First-principles data

Calculations on tetragonal Zn5Ag3Sr2 (P-4m2) with DFT (r2SCAN) yield a strontium 4d density of states at the Fermi energy per eV per strontium atom of 0.75, a silver 4d density of states at the Fermi energy per eV per silver atom of 0.033 and a zinc 3d density of states at the Fermi energy per eV per zinc atom of 0.006.
Calculations on trigonal InScTeO6 (P-31c) with DFT (r2SCAN) yield a ratio of bulk to shear moduli (K/G) of 2.11, a longitudinal elastic wave velocity (vl) of 6.72 km s⁻¹, a transverse sound velocity of 3.62 km s⁻¹, a Debye sound velocity vD of 4.04 km s⁻¹, a Debye temperature TD of 525 K and a minimum lattice thermal conductivity of 1.5 W/(m·K).
With DFT (LDA), we obtain for the L12 SnPd3 (211) surface (Pm-3m) a workfunction of 4.9 eV.
With DFT (r2SCAN), we obtain for the interchange of one Co atom and one Ga atom in tetragonal Ga5CoTm (P4/mmm) (charge: 0) an energy required to interchange two atoms on nearby lattice sites of 2.36 eV.
With r2SCAN with HSE06 band edges, we obtain for the point defect Co(Sc) in monoclinic scandium(III) selenide (C2/m) (4g (0, 0.33, 0)) a 0–0 transition energy for hole capture starting from charge state -2 of 1.14 eV, a Franck–Condon shift for hole capture at charge -2 of 0.40 eV, a mean phonon energy ħω for hole capture at q = -2 of 25 meV, a S (Huang–Rhys, lower bound) for h⁺ capture at q = -2 of 15.9, a ΔEb (classical, nonradiative hole capture, q = -2) of 0.34 eV and a free-to-bound emission peak (radiative hole capture, initial q = -2) of 0.74 eV.
Calculations on tetragonal MoFe3Sr4O12 (P4/mmm) with r2SCAN+U yield an iron 3d occupation number per atom of 5.6, a band center ε_3d − E_VBM of occupied Fe states of -6.03 eV, a molybdenum 4d occupation number per atom of 3.3, a band center ε_4d − E_VBM of occupied Mo states of -5.46 eV, an oxygen 2p occupation number per atom of 5.1 and a band center ε_2p − E_VBM of occupied O states of -2.94 eV.
With hybrid DFT (HSE06), we obtain for hexagonal ZnAg4Sr (P-6m2) a cell volume per atom of 22 Å3/atom.
With r2SCAN+rVV10, we obtain for the orthorhombic thallium tetrathiophosphate (010) surface (Pnma) (top layer Tl, then S) a mean of the two principal surface stresses (tension positive) of 0.2 N/m.
With PBEsol+DMFT, we obtain for a (11-20) slab of GaCuMn (~8 Å thick, outermost Cu replaced by Ag) a highest long-lived on-site d-electron moment in the paramagnetic (PM) phase of 3.369 μB and a maximum equal-time d-shell moment of 3.544 μB.
With hybrid DFT (HSE06), we obtain for rhombohedral copper chromium diselenide (R3m) a high-frequency relative permittivity of 10.7, a refraction index of 3.27, a refractive index anisotropy (Δn) of 0.166, a normal-incidence reflectivity from ε∞ of 0.283 and an electronic polarizability of 13.9 Å³ per formula unit.
Calculations on the point defect K(Ba) in orthorhombic CdCaBaAs2 (Cmc2_1) (substituted fraction x = 1/6) with hybrid DFT (HSE06) yield a calculated maximum gap around the Fermi energy of 1.239 eV and a calculated E_LUMO − E_HOMO of 0.000 eV.
Calculations on orthorhombic Ag2Rh2La3Ge4 (Immm) with DFT (r2SCAN) yield a Vzz at the Rh nucleus of -4.87 ×10²¹ V/m², a Rh quadrupolar asymmetry parameter ηQ of 0.01, a Vzz at the Ag nucleus of 14.5 ×10²¹ V/m² and an Ag quadrupolar asymmetry parameter ηQ of 0.14.